Calculations on orthorhombic InBaSe2Br (C2221, No. 20) with r2SCAN+rVV10 yield a magnetic moment per atom of 0.00 μB/atom. Calculations on orthorhombic ReTi3Li2Si3 (Amm2, No. 38) with DFT-r2SCAN yield a magnetic moment per atom of 0.00 μB/atom. Calculations on orthorhombic CdCuCsTe2 (Cmme, No. 67) with r2SCAN+rVV10 yield a magnetic moment per atom of 0.00 μB/atom. Calculations on arsenopyrite-type FeSbS with DFT-r2SCAN yield a magnetic moment per atom of 0.00 μB/atom. With DFT-r2SCAN, we obtain for monoclinic ReCs2O2F4 (C2/m, No. 12) (remark: the magnetic order is undecided) a magnetic moment per atom of 0.11 μB/atom. Calculations on monoclinic In2Se2S (Cc, No. 9) with DFT-PBEsol yield a magnetic moment per atom of 0.00 μB/atom. Calculations on rhombohedral NaGeCl3 (R3c, No. 161) with r2SCAN+rVV10 yield a magnetic moment per atom of 0.00 μB/atom. With DFT-r2SCAN, we obtain for ScNiRhGe3 (I4/mmm) a magnetic moment per atom of 0.00 μB/atom. Calculations on CdZn3Te4 (P-4m2) with DFT-r2SCAN yield a magnetic moment per atom of 0.00 μB/atom. With r2SCAN+U, we obtain for orthorhombic lithium manganate (Pmc21, No. 26) (remark: the magnetic order is undecided) a magnetic moment per atom of 1.00 μB/atom. Calculations on Rb3YO3 (C2/m) with r2SCAN+rVV10 yield a magnetic moment per atom of 0.00 μB/atom. Calculations on monoclinic KAsSe2 (C2/c, No. 15) with DFT-r2SCAN yield a magnetic moment per atom of 0.00 μB/atom. With r2SCAN+rVV10, we obtain for monoclinic ordered AuI0.5Br0.5 (C2/m, No. 12) a magnetic moment per atom of 0.00 μB/atom. With DFT-r2SCAN, we obtain for cubic MoEuLi3N4 (P-43m, No. 215) a magnetic moment per atom of 0.67 μB/atom. Calculations on tetragonal CdAc2BaO5 (I4/mcm, No. 140) with DFT-r2SCAN yield a magnetic moment per atom of 0.00 μB/atom. Calculations on cubic ferrous oxide (Fm-3m, No. 225) with DFT-PBEsol yield a magnetic moment per atom of 1.99 μB/atom.